{"formula": "Cu24Al7Bi", "sg": "Imm2", "case": "dilute-limit Bi incorporation", "xc": "DFT-r2SCAN", "heat of solution of the dopant [eV]": 1.85, "heat of solution of the dopant at saturation [eV]": 1.85, "change of volume by one atom of the dopant [Å³]": 14.4, "binding energy of the dopant with a vacancy [eV]": 0.55}